Simulation summary

According to r²SCAN+rVV10, tetragonal RbLiU2Se5 (I4/mcm) has an energy of formation of -1.55 eV per atom. According to DFT-r2SCAN, orthorhombic ordered W0.5Mo0.5C (Pmm2) (remark: metallic, and in good metals electrons carry most of the heat) has a bulk over shear modulus of 1.40, a longitudinal sound speed of 7.85 km/s, a transverse sound speed of 4.74 km/s, a mean sound speed of 5.24 km/s, a Debye temperature of 716 K and a minimum lattice thermal conductivity of 2.0 W/(m K). According to DFT-r2SCAN, a neutral missing Sc atom (v_{Sc}) in orthorhombic La3ScO6 (Cmc21) (Sc-rich conditions) has a defect formation energy of 11.14 eV. According to DFT-r2SCAN, monoclinic Sr3Pt2Ga4 (C2/m) has a width of hyperbolic range of 0.00 eV and a mean interband ε2 from 800 to 2500 nm of 29. At the DFT-r2SCAN level, tetragonal RbNaMg2P2 (P4mm) (remark: without LO-TO splitting) shows a top optical phonon of 354 cm⁻¹. According to r²SCAN with HSE06 band edges, a Li-on-Zn substitution (Li_{Zn}) in orthorhombic Sr2ZnPdO5 (Cmc21) (remark: further charges may be stable) has a transition level above valence band (+1/-1) of 0.66 eV and a transition level below conduction band (+1/-1) of 1.26 eV. According to DFT-r2SCAN, the 99Ru Mössbauer spectrum of cubic TiMnRuSi (F-43m) has an isomer shift against Ru metal (Ru) of -0.23 mm/s and a field gradient's asymmetry (Ru) of 0.00. At the DFT-r2SCAN level, tetragonal La4Ag3Sn (I4/mmm) shows a colour CIELAB (L*) of 75, a colour CIELAB (a*) of 8, a colour CIELAB (b*) of 4 and a colour CIELAB (C*) of 8. At the DFT-r2SCAN level, rhombohedral NiRh4Ga3 (R-3m) shows a mean interband ε2 from 800 to 2500 nm of 29. At the r²SCAN+rVV10 level, MoTeSe/MoxW1−xSe2 (x = 0.5) bilayer shows a binding energy of 17.4 meV/Å², a spacing of 3.52 Å and an interface dipole of 0.0351 eV. At the DFT-HSE06 level, triclinic C24H20Mn3N10O10 (P-1) shows a computed band gap of 2.93 eV. According to r²SCAN+D3(BJ), monoclinic Se (C2/m) has a density of 5.851 g/cm³, a mean distance to the nearest neighbour of 2.637 Å, a lattice constant a of 6.848 Å, a lattice constant b of 3.785 Å, a lattice constant c of 5.191 Å and a β of the conventional cell of 92.19 °. Measurements on Se (phase not stated) find a density of 4.81 g/cm³ (printed as specific gravity). At the DFT-HSE06 level, monoclinic TlCrSnS4 (Pm) shows a computed least direct gap of 2.07 eV and a computed band gap with spin-orbit coupling of 1.20 eV. According to DFT-r2SCAN, MgZnO2 (I-42d) has a volume of 11.8 Å³ per atom. At the r²SCAN+rVV10 level, triclinic CH4O7P2Pu (P-1) shows a computed least direct gap of 1.47 eV and a computed band gap with spin-orbit coupling of 1.48 eV. At the r²SCAN + SOC level, holes in monoclinic Ca(NH2)2 (P21/c) shows a Seebeck coefficient at 900 K (doping 1e+18 per cm³) of 821 μV/K, a Seebeck coefficient at 900 K (doping 1e+19 per cm³) of 622 μV/K, a Seebeck coefficient at 900 K (doping 1e+20 per cm³) of 424 μV/K and a Seebeck coefficient at 900 K (doping 1e+21 per cm³) of 226 μV/K. According to DFT-r2SCAN, BiSc2SbO8 (Cmmm) has a bulk over shear modulus of 2.01, a longitudinal sound speed of 6.96 km/s, a transverse sound speed of 3.81 km/s, a mean sound speed of 4.24 km/s, a Debye temperature of 546 K and a minimum lattice thermal conductivity of 1.5 W/(m K). At the r²SCAN+rVV10 level, monoclinic RhSbTe4 (P2/m) shows an elastic constant (C44) of 35.0 GPa, an elastic constant (C55) of 31.9 GPa, an elastic constant (C66) of 25.2 GPa, an elastic constant (C15) of 5.6 GPa, an elastic constant (C25) of -16.2 GPa and an elastic constant (C35) of 16.4 GPa. According to DFT-r2SCAN, GdSi on Si(001), with segregated Er has an interface energy of 0.44 J/m². At the rSCAN level, tetragonal ordered MgS0.5Se0.5 (P-4m2) ((100)-plane biaxial strain: +0.5%) shows an energy relative to the unstrained cell of 0.327 meV/atom and a mean in-plane stress, positive in tension of 0.459 GPa. At the DFT-HSE06 level, orthorhombic Ag2MgGeS2Se2 (Fmm2) shows a volume of 24.2 Å³ per atom. At the r²SCAN+rVV10 level, orthorhombic ZrSeI (Pmmn) shows a wavelength (dip in reflectance) of 670 nm and a reflectance (dip in reflectance) of 20 %. At the DFT-r2SCAN level, hexagonal Sc3Zr3IrTe2 (P-62m) shows a states at the Fermi level of 0.94 per eV per atom. At the DFT-r2SCAN level, rhombohedral K3Tl3ZrO8 (R-3m) shows a field gradient Vzz (Zr) of 5.82 ×10²¹ V/m², a field gradient's asymmetry (Zr) of 0.00, a quadrupole coupling size (Zr) of 24.8 MHz and a highest NQR line (Zr) of 7.43 MHz.